DFT results

As substituting for Sn (AsSn) in A15 Mo₃Sn (Pm-3n) (25% As) was studied in r²SCAN+D3(BJ)-ATM, where its mean density of states in a window of roughly ±0.4 eV centred on EF equals 0.515 states/eV per atom.
Within derived from diffusion Monte Carlo on cohesion (with LDA's fixed nodes) and from the RPA on formation and cohesion (on r²SCAN's orbitals), rock-salt BaO (Fm-3m) is found to have a RPA underestimation of the cohesive energy of 0.10 eV per atom.
Within DFT (r2SCAN), CoIr4Ga3 (I4/mmm) is found to have a Re(ε) at 633 nm of 7.7 and a dielectric loss factor ε″ at 633 nm wavelength of 21.
monoclinic Pb5 S1 Te4(1 1 0) (C2/m) (8.5 Å film) was studied in hybrid DFT (HSE06), where its E_surf equals 0.28 J m⁻².
Within r²SCAN+SOC, tetragonal Ca1 Ge1 Ta1(1 0 1) (P4/nmm) (10.8 Å film) is found to have a work function φ of 2.39 eV.
tetragonal Be1 Ge1 N2 (I-42d) was studied in r²SCAN+U, where its density equals 4.95 g/cm^3 and its energy above the convex hull of competing phases equals -158 meV atom⁻¹.
Within r²SCAN+rVV10, monoclinic Ag1 Cu1 P2 Rb4 (C2/m) is found to have an electron effective mass along a direction 9° from [001] of 0.27 mₑ, a b-axis electron effective mass of 0.62 mₑ and a me* (9° from a*) of 0.72 mₑ.
The (130) surface of Pb5ZrTi4O15 (Cmm2) (ending in O over TiO, from the bulk band edges) was studied in DFT (r2SCAN), where its surface electron affinity equals 3.24 eV.
Li2SrHfF8 (I-4) was studied in DFT (r2SCAN), where its DOS effective mass md* of the conduction band equals 23 mₑ, its effective DOS Nc (T = 300 K) equals 2.7e+21 cm^-3, its gap to the next-higher conduction band equals 0.70 eV, its effective mass (holes) equals 26 mₑ, its hole DOS effective mass equals 32 mₑ and its Nv at 300 K equals 4.5e+21 cm^-3.
Within DFT (r2SCAN), RhRuO4 (P21/c) is found to have a B0 of 269 GPa.
tetragonal Ir1 La1 Si1 (P4/nmm) was studied in r²SCAN shifted to the HSE06 gap, where its computed onset energy in excess of the band gap Eg equals 0.20 eV, its photon energy hν at the 10 per micron onset of direct absorption equals 0.86 eV, its direct optical absorption coefficient α at λ = 589 nm equals 49 per μm and its ideal PCE at 0.5 μm absorber thickness (direct transitions only) equals 11.2 %.
Within DFT (r2SCAN), orthorhombic Mg1 P2 (Cmce) (at 300 K) is found to have a frequency at 50% cumulative lattice thermal conductivity for 100 nm grains of 82 cm⁻¹ and a frequency at 90% cumulative lattice thermal conductivity for 100 nm grains of 203 cm⁻¹.